Computed values

Q: What does r2SCAN's bands fitted to HSE06's (with spin-orbit coupling) give for BiTeI (Pnma) (temperature: 600, bands: hse06, doping: 20)?
A: The bandgap of the input band structure (HSE06 with spin-orbit coupling, negative if the bands overlap) is 0.80 eV.